| Compound | Method | log10 of the Shockley–Read–Hall lifetime [s] |
|---|---|---|
| 10 nm film of Ga17In19N36 doped with cadmium | VASP (HSE06 on PBE+U geometries) | -5.11 |